## orthorhombic HfPu3O7 (#63)
r2SCAN+U results
per-atom electron population of the occupied Pu(6d) states: 1.2
occupied Pu 6d band centre relative to the VBM: -5.02 eV
per-atom electron population of the occupied Pu(5f) states: 5.0
occupied Pu 5f band centre relative to the VBM: -1.56 eV
per-atom electron population of the occupied Hf(5d) states: 1.7
occupied Hf 5d band centre relative to the VBM: -5.39 eV